## ZrAl4N5 [#160]
PBEsol, quasi-harmonic to first order, at constant pressure, with the electrons' part, if any results
C_p at 300 K (PBEsol): 163 J/(mol K)